Computed values

formula  symmetry  case  functional  remark  result
MgYNi₄  F4̄3m, #216  Ni_Y⁰, 24 atoms/cell  r²SCAN  -  density of states N(E) averaged over approximately EF ± 0.4 eV 0.981 states/eV per atom
MnPd₂Pt₉  P4/mmm, #123  -  AM05  -  density of states N(E) averaged over approximately EF ± 0.4 eV 1.299 states/eV per atom; spin polarization around the Fermi energy 11.11 %; largest atomic spin magnetic moment 3.685 Bohr magnetons
ordered NbWS₂.₅Se₁.₅  Pm, #6  P_S (site 2 of 5), 1/10 substitution  r2SCAN+D3(BJ)  -  density of states N(E) averaged over approximately EF ± 0.4 eV 0.477 states/eV per atom
La₂NiZnC  P4/mmm, #123  -  GGA-PBEsol  -  density of states N(E) averaged over approximately EF ± 0.4 eV 0.813 states/eV per atom
Y₂TiAl₉  P3̄m1, #164  -  r²SCAN  -  density of states N(E) averaged over approximately EF ± 0.4 eV 0.309 states/eV per atom; G_VRH 69.77 GPa; Young's modulus (Voigt–Reuss–Hill average) 166.1 GPa; max. Γ phonon freq. (computed cell) 339.6 cm⁻¹; formation energy referenced to the Pm3̄m phases of YAl₃ and TiAl₃ 23.81 meV/atom; νH 0.191
Ta₂Ir₅RuGe₄  I4/mmm, #139  ε_biax = +2.4% in the (001) plane  GGA-PBEsol  -  density of states N(E) averaged over approximately EF ± 0.4 eV 0.623 states/eV per atom; average in-plane stress (σxx + σyy)/2 (tensile > 0) 8.460 GPa
ordered Sn₀.₆Ge₀.₄  C2, #5  V_Sn⁰ (site 6 of 6), 30 atoms/cell  r²SCAN  -  density of states N(E) averaged over approximately EF ± 0.4 eV 0.258 states/eV per atom
Hf3Ti2W3C4  P3m1  -  optPBE-vdW  -  density of states N(E) averaged over approximately EF ± 0.4 eV 0.781 states/eV per atom
Y₂AuIn₈  Cmmm, #65  -  GGA-PBEsol  -  density of states N(E) averaged over approximately EF ± 0.4 eV 0.413 states/eV per atom
Y₃Cu₄Ge₄  Immm, #71  uniaxial strain ε = +3% along [001]  LDA  doubtful: the average over energy may be far from the value at the Fermi level itself, and can even change the other way  density of states N(E) averaged over approximately EF ± 0.4 eV 0.235 states/eV per atom
La₃Y₂ScTe₆  C2/m, #12  -  LDA  -  density of states N(E) averaged over approximately EF ± 0.4 eV 0.634 states/eV per atom
Hf₃Rh₂Al₃  P6̄2m, #189  -  r²SCAN  -  density of states N(E) averaged over approximately EF ± 0.4 eV 0.452 states/eV per atom
HfZn₃Al₂Ga  C2/m, #12  -  r²SCAN  -  density of states N(E) averaged over approximately EF ± 0.4 eV 0.291 states/eV per atom; G_VRH 54.15 GPa; Young's modulus (Voigt–Reuss–Hill average) 134.9 GPa; formation energy referenced to the R3̄m phases of HfZn₃Ga₃ and HfZn₃Al₃ -4.057 meV/atom; νH 0.246; longitudinal sound velocity vl (polycrystalline) 4.917 km/s
6R-tantalum diselenide  R3m, #160  N_Se (site 3 of 4), 1/16 substitution  r2SCAN+D3(BJ)  -  density of states N(E) averaged over approximately EF ± 0.4 eV 0.522 states/eV per atom
Zn₂Bi₂O₇  C2/m, #12  in the Zn₂V₂O₇ lattice  GGA-PBEsol  -  density of states N(E) averaged over approximately EF ± 0.4 eV 0.306 states/eV per atom
khatyrkite (Al₂Cu)  -  Na_Al, 25% Na doping  WC  -  density of states N(E) averaged over approximately EF ± 0.4 eV 0.326 states/eV per atom